Crystal & Space group & System & observed & Functional & Result \\
\hline
CH$_{5}$S & #9 & - & - & r2SCAN+rVV10 & DOS(E$_{F}$) 0.032 per eV per atom \\
Fm-3m ThSe(100) on P213 CoSi(100) & - & - & - & r2SCAN+rVV10 & W$_{sep}$ 2.76 J m⁻²; shortest interfacial contact distance 2.49 Å; work function difference (ThSe minus CoSi) -1.95 eV \\
CdTe & #62 & in the HgTe lattice & unstrained CdTe (cubic, F-43m): band gap = 1.45 eV & B3PW91 & calculated band gap 2.0 eV \\
SnZn4S5 & Imm2 & - & - & MACE-MPA-0 (machine-learned potential) & minimum optical phonon frequency ω$_{min}$ at the Γ point (imaginary modes negative) 35.98 1/cm \\
CrO$_{4}$Y & #141 & - & - & r2SCAN0 & isotropic shear modulus 54.2 GPa; aggregate Young's modulus 145 GPa; Poisson's ratio of a randomly oriented polycrystal 0.333; single-crystal elastic constant C11 243 GPa; single-crystal elastic constant C12 60.6 GPa; single-crystal elastic constant C13 93.8 GPa \\
Heusler Ni2TiGa & Fm-3m & - & - & r²SCAN & maximum phonon frequency 278 1/cm; average phonon frequency ⟨ω⟩ 175 1/cm; Debye temp. (from avg. phonon frequency) 336 K; largest frequency gap in the phonon band structure 22 1/cm; vibrational energy at 0 K 32.5 meV/atom; constant-volume specific heat capacity at 298 K 0.397 J/g·K \\
Ba$_{3}$GaGe$_{2}$In & #44 & - & - & r²SCAN & Im ε$_{inter}$ at ħω = 3 eV 13; Im ε$_{inter}$ at ħω = 5 eV 5.7 \\
Al$_{3}$CoY$_{3}$ & #12 & - & - & r²SCAN & incompressibility 68 GPa \\
Ba4Te2SeS & P2/m & - & - & r2SCAN+rVV10 shifted to the HSE06 gap & calculated absorption threshold measured from the band-gap energy 0.34 eV; photon energy hν at the 10 per micron onset of direct absorption 2.97 eV; direct absorption coefficient at 589 nm 0.00 per μm; ideal solar cell efficiency for a 0.5 μm thick absorber with direct absorption only 7.9 % \\
AsAuBa$_{2}$ & #225 & in the Ba$_{2}$AuSb lattice & - & PBEsol+D3(BJ) & minimum optical phonon frequency ω$_{min}$ at the Γ point (imaginary modes negative) 51.70 1/cm \\
La6CrGe2Se14 & P1 & - & - & r2SCAN+rVV10 & local magnetic moment on Cr 3.50 μB \\
MoN$_{2}$Sc$_{3}$Sn$_{2}$ & #156 & - & - & PBEsol & formation energy per atom -1.1 eV atom⁻¹ \\